Task: estimate the PBEsol+D3(BJ) result for ZnCa$_{2}$N$_{2}$ in #139.
Answer: unit cell volume (Z = 2) 150.8 Å³ and volume per atom 15.08 Å³

Task: estimate the r2SCAN+U result for indium manganite in #9.
Answer: unit cell volume (Z = 4) 228.2 Å³ and volume per atom 11.41 Å³

Task: estimate the LDA result for CdPb4S5 in I4/mmm.
Answer: unit cell volume 479.2 Å³ and number of atoms in the cell 20

Q: What does r2SCAN give for Al$_{4}$Ni$_{9}$Si$_{12}$ in #216?
A: The unit cell volume is 1289 Å³ and the number of formula units Z is 4.

Task: estimate the r2SCAN result for Cr$_{5}$RbS$_{8}$ in #12.
Answer: unit cell volume 530.9 Å³, number of formula units Z 2 and volume per atom 18.96 Å³

Q: What does PBEsol give for YAlO3 in R32?
A: The unit cell volume (hexagonal axes) is 339.7 Å³ and the number of formula units Z is 6.

Task: estimate the r2SCAN+rVV10 result for gamma-CuBr in F-43m.
Answer: unit cell volume 177.2 Å³ and number of atoms in the cell 8

Task: estimate the r2SCAN result for Ru$_{4}$SbAs$_{3}$ in #6.
Answer: unit cell volume (8 atoms) 128.8 Å³

Q: What does r2SCAN+rVV10 give for Nb$_{3}$BrCl$_{7}$ in #8?
A: The unit cell volume is 504.0 Å³ and the number of atoms in the cell is 22.

Task: estimate the PET-OMat-S+D3(BJ) (machine-learned potential) result for MoW$_{2}$Si$_{6}$ in #21.
Answer: unit cell volume (Z = 2) 236.6 Å³ and volume per atom 13.14 Å³

Q: What does PBEsol give for RhCu4 in C2/m?
A: The unit cell volume (Z = 2) is 119.2 Å³ and the volume per atom is 11.92 Å³.

Q: What does r2SCAN give for LiVPd2 in P4/mmm?
A: The unit cell volume (4 atoms) is 54.76 Å³ and the volume per atom is 13.69 Å³.